Within r2SCAN meta-GGA, HfCrP in P-62m, #189 is found to have a μ_0M_s of 0.56 T and a Fermi-level spin polarization of 28 %.

FeCo5In4 in P4/mmm, #123 was studied in r2SCAN meta-GGA, where its μ_0M_s equals 0.46 T and its Fermi-level spin polarization equals 11 %.